Simulation summary

compound; space group; system; method; remark; result
Nb2Ir3Ru3; P-3m1; 2 + 2 superlattice; MACE-MPA-0 (machine-learned potential); -; atomic volume 15 Å3/atom
CaYMg2Au4; P4/mmm; -; r²SCAN; -; "Y 4d orbital occupancy per atom 2.5; centre of gravity of the occupied Y 4d states with respect to the Fermi energy -2.81 eV; Au 5d orbital occupancy per atom 9.8; centre of gravity of the occupied Au 5d states with respect to the Fermi energy -4.81 eV"
Ca2SeH2; I4/mmm; -; BEEF-vdW; -; lowest zone-centre optic mode frequency (negative when imaginary) 99.64 1/cm
VRh; Cmmm; +0.8% uniaxial strain along [001]; GGA-PBEsol; -; lowest zone-centre optic mode frequency (negative when imaginary) 139.9 1/cm
Dy3Si2O6Cl5; C2/m; -; r²SCAN; -; electron effective mass 1.60 m_0
arsenopyrite-type RhP2; -; substitutional O on the P site, site 4e at 0.34 0.62 0.13; r2SCAN with HSE06 band edges; further charges may be stable; "zero-phonon line (ZPL) for hole capture at q = 0 0.53 eV; relaxation energy E_rel (hole capture, initial charge 0) 0.10 eV; average phonon energy ⟨ħω⟩ for hole trapping at a defect of charge 0 32 meV; lower bound on the HR factor for hole capture at charge 0 3.2; classical NMP hole-capture barrier (initial charge state 0) 0.44 eV; peak photon energy emitted if hole capture by the 0 charge state is radiative 0.43 eV"
InSbSe4; P2/m; electrons; HSE06+SOC; -; "S at carrier concentration 1e+18 cm⁻³ and T = 900 K -37 uV/K; S at carrier concentration 1e+19 cm⁻³ and T = 900 K -50 uV/K; S at carrier concentration 1e+20 cm⁻³ and T = 900 K -122 uV/K"
K3O(NO2); I4cm; (310) surface, ending in K over K2O2, from the bulk band edges; HSE06; -; surface ionization potential (IP) 2.8 eV
double perovskite Sr2AlTaO6; Fm-3m; at 300 K; r²SCAN; -; "frequency at 50% cumulative lattice thermal conductivity for 100 nm grains 166 1/cm; frequency at 90% cumulative lattice thermal conductivity for 100 nm grains 380 1/cm"
Tl2Cu2SnTe4; Fmm2; neutral Cu-site vacancy; r²SCAN; -; net magnetic moment of the vacancy supercell relative to the pristine supercell 0.00 μB
AgBSe2; P-1; electrons; HSE06+SOC; -; "S at carrier concentration 1e+18 cm⁻³ and T = 900 K -583 uV/K; S at carrier concentration 1e+19 cm⁻³ and T = 900 K -386 uV/K; S at carrier concentration 1e+20 cm⁻³ and T = 900 K -202 uV/K; S at carrier concentration 1e+21 cm⁻³ and T = 900 K -61 uV/K"
a-SnO2–WO3–SiO2 (72 mol% SnO2, 18 mol% WO3, 10 mol% SiO2); -; -; r2SCAN+rVV10; a learned potential made the glass; "harmonic specific heat at 100 K 0.157 J/g·K; harmonic specific heat at 150 K 0.231 J/g·K; harmonic specific heat at 200 K 0.290 J/g·K; harmonic specific heat at 250 K 0.335 J/g·K; harmonic specific heat at room temperature 0.369 J/g·K; harmonic specific heat at 400 K 0.415 J/g·K"